First-principles data

Crystal, Space group, Case, Method, Remark, Result
palladium tin antimonide Pd6SnSb, P4/mmm, -, DFT-r2SCAN, -, "plasma frequency ω_p 3.77 eV; v_F,rms 4.36 ×10⁵ m/s; product of electrical resistivity ρ and carrier mean free path λ 16.8 ×10⁻¹⁶ Ω m²; plasma frequency along the direction where it is lowest 3.25 eV; largest principal value of ω_p 4.00 eV; ρλ along the most favorable axis 14.5 ×10⁻¹⁶ Ω m²"
La2Cu2SnGe, P-6m2, -, DFT-r2SCAN, -, formation energy -0.69 eV per atom
intermetallic SrScHfPt2, I-4m2, -, DFT-r2SCAN, -, "plasma frequency ω_p 2.92 eV; v_F,rms 2.73 ×10⁵ m/s; product of electrical resistivity ρ and carrier mean free path λ 18.3 ×10⁻¹⁶ Ω m²; plasma frequency along the direction where it is lowest 2.85 eV; largest principal value of ω_p 2.95 eV; ρλ along the most favorable axis 17.8 ×10⁻¹⁶ Ω m²"
sodium cobalt sulfide Na2CoS2, Ibam, -, DFT-r2SCAN, -, mean Na on-site force constant 32 N/m; mean Co on-site force constant 133 N/m; mean S on-site force constant 99 N/m
intermetallic La3Cu4Ga4, Immm, -, DFT-r2SCAN, -, interband ε_2 at 3 eV 8.7; interband ε_2 at 5 eV 7.7
lithium cadmium ruthenium oxide Li3Cd2RuO6, C2/m, -, DFT-r2SCAN, -, E_hull 69 meV/atom; cohesive energy E_c 4.07 eV per atom; crystallographic density D_x 5.62 g/cm³
intermetallic Sc2Co3Al(10-10) surface, P63/mmc, film 4.3 angstroms in thickness, DFT-HSE06, doubtful, vacuum work function 3.39 eV
C12H16Br2N4NiO4, P21/c, -, r2SCAN+rVV10, -, average Bader volume of N 14.5 Å^3; average Bader volume of H 4.4 Å^3; average Bader volume of Ni 8.9 Å^3; average Bader volume of C 9.7 Å^3; average Bader volume of O 17.4 Å^3; average Bader volume of Br 39.1 Å^3
intermetallic K4Pb9, P21/m, -, r2SCAN shifted to the HSE06 gap, -, "theoretical absorption threshold measured from the band-gap energy 0.15 eV; E_onset (direct absorption, α = 10/μm) 1.06 eV; absorption coefficient at 589 nm from direct transitions 57 per μm; η_max of an ideal 0.5 μm thick solar cell (direct transitions only) 13.2 %"
thallium niobium chloride Tl2NbCl6, I4/mmm, -, r2SCAN+rVV10, -, net spin moment 0.00 μ_B/atom
Ba5GeBr5(110) surface, C2/m, -, DFT-r2SCAN, -, surface formation energy 0.31 J m-2
lithium zinc gallium sulfide LiZn2GaS4, I-42m, -, DFT-r2SCAN, -, electron band mass 0.25 m_e
MoOF, C2/m, -, r2SCAN+U+rVV10, -, elastic constant C11 80.6 GPa; elastic constant C12 62.3 GPa; elastic constant C13 63.0 GPa; elastic constant C22 290 GPa; elastic constant C23 38.7 GPa; elastic constant C33 166 GPa
La8AuSn2, C2/m, -, DFT-r2SCAN, -, R at λ = 450 nm 54 %; R at λ = 550 nm 56 %; R at λ = 633 nm 59 %; R at λ = 650 nm 59 %
Np2O2Se, P-3m1, -, DFT-r2SCAN, -, separation of the two highest valence bands in the VBM spin channel 0.00 eV
intermetallic WFeRhIr, I-4m2, -, r2SCAN + SOC, -, Fe orbital moment for magnetization along the c axis 0.087 Bohr magnetons; iron orbital moment m_orb for S ∥ a 0.068 Bohr magnetons